Computed values

Within r2SCAN, In₄ZnLa₅ [P4/mmm, no. 123] is found to have a density of states at the Fermi level of 0.61 per eV per atom.